DFT results

When Sc3Y (P-6m2, hexagonal) is calculated with DFT-r2SCAN, the average interband ε₂ between 800 and 2500 nm is 27.

When AgTi2Zn (P4/mmm, tetragonal) is calculated with DFT-r2SCAN, the average interband ε₂ between 800 and 2500 nm is 31.

We ran DFT-r2SCAN on Co2MgSn4 (R-3m, rhombohedral) and found that its average interband ε₂ between 800 and 2500 nm is 30.

We ran DFT-r2SCAN on Ca2YHfP4 (P2/m) and found that its average interband ε₂ between 800 and 2500 nm is 12.

We ran DFT-r2SCAN on InPaPt6 (P4/mmm, tetragonal) and found that its average interband ε₂ between 800 and 2500 nm is 27.

When Sr2IrP (Amm2) is calculated with r2SCAN+rVV10, the average interband ε₂ between 800 and 2500 nm is 11.

When Ga3Sn (I4/mmm, tetragonal) is calculated with DFT-r2SCAN, the average interband ε₂ between 800 and 2500 nm is 45.

We ran DFT-r2SCAN on CuSc3Te2Y3 (P-62m, hexagonal) and found that its average interband ε₂ between 800 and 2500 nm is 25.

We ran DFT-r2SCAN on BaPt2Si2 (C2/c) and found that its average interband ε₂ between 800 and 2500 nm is 20.

We ran DFT-r2SCAN on SeSn3Ti5 (P63/mcm, hexagonal) and found that its average interband ε₂ between 800 and 2500 nm is 36.

When BaGa2MgSi (Imm2, orthorhombic) is calculated with DFT-r2SCAN, the average interband ε₂ between 800 and 2500 nm is 26.

We ran DFT-r2SCAN on GaNSc3 (Pm-3m, cubic) and found that its average interband ε₂ between 800 and 2500 nm is 4.5.